{"formula": "monoclinic AgMg3Sc", "sg": "C2/m", "xc": "r2SCAN", "plasma frequency [eV]": 3.62, "rms Fermi velocity [×10⁵ m/s]": 4.12, "resistivity times mean free path [×10⁻¹⁶ Ω m²]": 17.2, "lowest plasma frequency [eV]": 3.32, "highest plasma frequency [eV]": 3.85, "resistivity times mean free path along best axis [×10⁻¹⁶ Ω m²]": 15.8}
{"formula": "Sr5In", "sg": "C2/m", "xc": "r2SCAN", "plasma frequency [eV]": 1.98, "rms Fermi velocity [×10⁵ m/s]": 3.17, "resistivity times mean free path [×10⁻¹⁶ Ω m²]": 46.3, "lowest plasma frequency [eV]": 1.21, "highest plasma frequency [eV]": 2.75, "resistivity times mean free path along best axis [×10⁻¹⁶ Ω m²]": 30.7}